Simulation summary

Calculations on ZnGa2SiP4 (I-42m) with r²SCAN yield a surface energy of the most stable (001) termination of 1.137 J m-2.